Computed values

r2SCAN predicts that Nb3Ru5B2 [P4/mbm] has an unscreened plasma frequency of 2.7 eV, a ⟨v_F²⟩^(1/2) of 0.43 ×10⁶ m/s, an electron–phonon coupling-weighted log-average phonon energy ħω_log of 14 meV, an Allen–Dynes root-mean-square phonon frequency ω2 of 18 meV, a λ⟨(ħω)²⟩ of 160 meV² and a λ-weighted median phonon energy of 12 meV. r²SCAN+rVV10 gives Al2 K2 Pu1 Sb4 [C2/m] an electron effective mass me* along the c direction of 0.97 m0, an electron m* (∥ b) of 1.2 m0 and an effective mass of electrons normal to the (100) plane of 19 m0.